Calculated properties

Formula; Space group; System; Functional; Remark; Result
Hf3SnO8; P2; at 600 K; r2SCAN meta-GGA; -; "frequency below which phonons contribute 50% of κL in 100 nm grains 80 1/cm; frequency below which phonons contribute 90% of κL in 100 nm grains 301 1/cm"
FrCeCdSe3; Cmcm; -; r2SCAN+rVV10 shifted to the HSE06 gap; -; "E_onset (direct absorption, α = 1/μm) 3.67 eV; calculated onset–gap separation (E_onset − E_gap) 0.66 eV; E_onset (direct absorption, α = 10/μm) 4.65 eV; absorption coefficient at 589 nm from direct transitions 0.00 per μm; photovoltaic efficiency limit of a 0.5 μm film from direct optical transitions 1.1 %"
Cs2Ag2HfS4; C222, no. 21; -; r2SCAN+rVV10; -; "energy above the convex hull 0.0 meV/atom; cohesive energy 4.22 eV atom⁻¹; mass per unit volume 5.11 g/cm³; formation energy per atom including spin-orbit coupling -1.233 eV atom⁻¹"
Ca3Pt3Ge; C2/m, no. 12; -; r2SCAN meta-GGA; -; "single-crystal elastic constant C11 110 GPa; single-crystal elastic constant C12 59.8 GPa; single-crystal elastic constant C13 64.0 GPa; single-crystal elastic constant C22 93.9 GPa; single-crystal elastic constant C23 57.8 GPa; single-crystal elastic constant C33 97.9 GPa"
Cs2Mg3GeAs4; C222, no. 21; -; r2SCAN+rVV10; -; "m*_DOS (electrons) 1.2 m_e; CB effective density of states at 300 K 3.3e+19 cm^-3; energy separation to the next conduction band 0.99 eV; hole mass 1.1 m_e; density of states effective mass of holes 2.0 m_e; Nv at 300 K 7e+19 cm^-3"
P4/nmm HfSiS(001) on Fm-3m Na2S(110); -; -; r2SCAN+rVV10; -; "minimum atom–atom distance between film and substrate 2.88 Å; interface dipole potential step ΔV 0.535 eV"
Sn4Te5; P-3m1, no. 164; -; r2SCAN+rVV10; -; "single-crystal elastic constant C11 62.4 GPa; single-crystal elastic constant C12 23.9 GPa; single-crystal elastic constant C13 27.8 GPa; single-crystal elastic constant C33 42.0 GPa; single-crystal elastic constant C44 10.5 GPa; single-crystal elastic constant C14 -5.5 GPa"
Ir2Si3; R-3c, no. 167; -; derived from r2SCAN and from the RPA on formation and cohesion (on r2SCAN's orbitals); -; absolute deviation of the functional's formation energy E_f from the RPA value 0.103 eV atom⁻¹
AgSbO3; Fd-3m; Ag and Sb on each other's sites, charge: 0; r2SCAN meta-GGA; Another defect let the crystal relax to a form that is 4 meV per atom lower, so the crystal is unstable at 0 K; formation energy of a pair of neighbouring anti-site defects 4.95 eV
Y2Mg3Pt4; P21/c, no. 14; -; r2SCAN meta-GGA; -; calculated VBM–CBM gap 0.00 eV
Tm10S19; P42/n, no. 86; -; r2SCAN+rVV10; 4f moments left out; net magnetization 0.00 μ_B/atom
Pd7Cu3; C2/m, no. 12; -; r2SCAN meta-GGA; -; single-crystal elastic constant C46 3.3 GPa
wurtzite ZnO; P63mc; vacancy of O next to interstitial H; HSE06 hybrid DFT; the atom fills the vacancy; "(3+/+) transition level above the valence band 0.87 eV; (3+/+) transition level below the conduction band 1.66 eV"
triplite-type Co2(PO4)F; -; -; r2SCAN+U; -; "F 2p electron count per atom (filled states) 5.7; centre of gravity of the occupied F 2p states with respect to the top of the valence band -4.08 eV"
ZrCrN; P4/nmm, no. 129; -; RPA@r2SCAN; -; E_form -1.16 eV atom⁻¹
rock-salt YN; -; -0.8% (110) biaxial strain; DFT (PBEsol); -; "E_strained − E_unstrained 2.250 meV/atom; direction-averaged in-plane stress σip (positive for tension) -3.129 GPa"